Calculated properties

[r2SCAN+U+rVV10] Rb2AgFeCl6 [I4/m]: enthalpy of formation = -1.5 eV/atom
[HSE06] LaYTe2O2 [Aea2] (remark: doubtful: it includes the strain energy of another functional's geometry): enthalpy of formation = -2.5 eV/atom
[r2SCAN+U] Rb2MnU3O11 [R-3c]: enthalpy of formation = -3.0 eV/atom
[HSEsol] Mg16TcSb7N24 [Pm]: enthalpy of formation = -0.5 eV/atom
[r2SCAN+U] RhVOF4 [P-1]: enthalpy of formation = -2.1 eV/atom
[r2SCAN] AgIn [Amm2]: enthalpy of formation = 0.0 eV/atom
[r2SCAN+rVV10] Co2AlPb2 [P-3m1]: enthalpy of formation = 0.2 eV/atom
[MACE-MPA-0 (machine-learned potential)] sodium aurate (NaAuO2) [C2/m]: enthalpy of formation = -0.9 eV/atom
[r2SCAN+rVV10] C10H14AgNO6S [P21]: enthalpy of formation = -0.4 eV/atom
[r2SCAN+U] Rb2FeGeF6 [Immm]: enthalpy of formation = -2.6 eV/atom
[r2SCAN] LaRu2SiC [Cmcm]: enthalpy of formation = -0.6 eV/atom
[r2SCAN+rVV10] In3Te2 [R-3m]: enthalpy of formation = -0.3 eV/atom